| Formula | Space group | Theory | Total magnetic moment per formula unit [μB] |
|---|---|---|---|
| cubic MgInF3 | Pm-3m | r2SCAN | 0.00 |